Simulation summary

r2SCAN+rVV10 gives Au$_2$BaGeSSe$_3$ (space group P1, #1) (absolute temperature 300 K) a κ-weighted median phonon group velocity for transport along the most conductive direction of 1.0 km/s and a median phonon scattering time for heat-carrying modes in the direction of best heat conduction of 7.9 ps.

TASK predicts that O$_6$Ta$_2$V (space group P-31m, #162) has a maximum site-projected spin moment of 2.698 μB.

HSE06 predicts that Ba$_3$O$_6$Se (space group R-3, #148) has a mean atomic volume of 16 Å³/atom.

r2SCAN predicts that potassium hexafluoroaurate (KAuF$_6$) (space group R-3m, #166) has an electric field gradient V$_{zz}$ at K of 0.31 ×10²¹ V/m², an asymmetry parameter η of the K EFG tensor of 0.00, a magnitude of the K quadrupole coupling constant of 0.457 MHz, a highest pure quadrupole resonance frequency of potassium of 0.229 MHz, an electric field gradient V$_{zz}$ at F of 29.0 ×10²¹ V/m² and an asymmetry parameter η of the F EFG tensor of 0.07.

MACE-MPA-0 (machine-learned potential) gives Cu$_2$YZn (space group Pnma, #62) a lowest optical-branch frequency at the BZ center (negative for an imaginary mode) of 33.88 1/cm.

r2SCAN+rVV10 predicts that HgRb$_6$Se$_4$ (space group P6$_3$mc, #186) (remark: without LO-TO splitting) has a highest phonon wavenumber at q = 0 (without LO–TO splitting) of 153 1/cm.

r2SCAN+rVV10 gives Tb3SiBr3 (space group #214) a number of electrons in occupied 5d states per Tb atom of 2.1, an occupied Tb 5d band centre relative to E$_F$ of -3.02 eV, a number of electrons in occupied 3p states per Si atom of 3.1, an occupied Si 3p band centre relative to E$_F$ of -2.33 eV, a number of electrons in occupied 4p states per Br atom of 5.3 and an occupied Br 4p band centre relative to E$_F$ of -5.94 eV.

r2SCAN gives Ag$_2$Cu$_2$La$_3$ (space group C2/m, #12) a CIE L* of 79, a redness (a*) of 5, a b* of 11 and a C*$_{ab}$ of 12.

r2SCAN+rVV10 gives Pm-3m YMg(100) on Pnma ZrPtGe(100) a W$_{sep}$ of 3.62 J/m2, a shortest interatomic distance across the interface of 2.89 Å and a contact potential V$_c$ of -2.02 eV.

r2SCAN predicts that ordered Si$_{2.5}$Ge$_{0.5}$C$_2$ (space group Imm2, #44) (-1% [100] uniaxial strain) has an a-axis length of 3.127 Å, a b lattice parameter of 16.47 Å, a length of lattice vector c of 4.600 Å, a ρ of 3.660 g/cm3, a nearest-neighbor distance averaged over all atoms of 1.941 Å and a minimum first-shell distance around C of 1.889 Å.

r2SCAN predicts that glassy B$_{0.59}$Mg$_{0.24}$Ge$_{0.17}$O$_{1.465}$ (remark: a learned potential made the glass) has a low-frequency dielectric constant of 5.425.

r2SCAN+rVV10 gives Mg2TlSn2As5 (space group C222) a ρ of 5.16 g/cm3, a formation energy with respect to competing phases of 31 meV atom⁻¹ and a cohesion energy of 3.12 eV/atom.